DFT results

Calculations on GaAl2As2Sb (Cm) with mTASK yield an electron effective mass m* of 0.20 m_0.
With r²SCAN+rVV10, we obtain for TlSnPS4 (Pna2_1) an electron effective mass m* of 0.63 m_0.
Calculations on Tl2GaAlS4 (I-4) with r²SCAN+rVV10 yield an electron effective mass m* of 0.43 m_0.
Calculations on CsVH2Br8 (P-1) with r²SCAN+rVV10 yield an electron effective mass m* of 4.70 m_0.
With TASK, we obtain for SbF3 (P6_3/mmc) (remark: doubtful) an electron effective mass m* of 6.59 m_0.
With r²SCAN+rVV10, we obtain for LiSrGdTe3 (Cmcm) an electron effective mass m* of 0.53 m_0.
Calculations on Ba2SrPbS4 (P2/m) with r2SCAN (remark: doubtful) yield an electron effective mass m* of 0.49 m_0.
With r2SCAN, we obtain for MgZn3O4 (Pmn2_1) an electron effective mass m* of 0.27 m_0.